Simulation summary

AuInGa in #129
functional: DFT-r2SCAN
K0: 77 GPa

IrPt2Pd in #123
functional: DFT-HSE06
K0: 264 GPa